First-principles data

Gd2Co2Br [P-6m2] was studied in r2SCAN meta-GGA, where its nearest neighbours (Co–Co) equals 2.28 Å, its nearest neighbours (Gd–Co) equals 2.92 Å and its nearest neighbours (Gd–Br) equals 3.25 Å.